DFT results

[HSE06@PBE] HfO9PbSi3 (space group P-6c2, No. 188): calculated band gap = 5.05 eV
[DFT (r2SCAN)] MoPt2-type Pt2W: volume = 15.2 Å³ per atom
[DFT (PBEsol)] Al5Co2MnNiPt (space group Pm, No. 6): net moment = 0.09 μB per atom
[DFT (r2SCAN)] Ag3SiY4 (space group P4/mmm, No. 123): energy of formation = -0.42 eV per atom
[DFT (PBEsol)] Sc2GaC2 (space group I4/mmm): volume = 13.4 Å³ per atom
[DFT (r2SCAN)] ZnTiN2 (space group P3m1): net moment = 0.00 μB per atom
[DFT (PBEsol)] Ga3InSb4 with −1.7% applied strain: energy above the binaries = 13.3 meV per atom
[hybrid DFT (HSE06)] CsInS2 (space group C2/c, No. 15): calculated least direct gap = 3.36 eV